NiWMo2 (Cmm2) | DFT-PBE | cell volume: 117.7 Å³ | number of atoms in the cell: 8
YNb2B6 (P6/mmm, #191) | MACE-MPA-0 (machine-learned potential) | cell volume V (9 atoms): 91.68 Å³
MgHg3STe3 (Pmm2) | DFT-PBEsol | cell volume V: 250.9 Å³ | number of atoms in the cell: 8
GaBAl3O8 (Cm, #8) | DFT-r2SCAN | unit-cell volume (26 atoms): 248.2 Å³ | volume per atom: 9.546 Å³